PET-OMat-S (machine-learned potential) predicts that intermetallic RuNiAl4 (space group R-3m) has a unit cell volume (hexagonal axes) of 289.4 Å³ and a number of atoms in the cell of 18.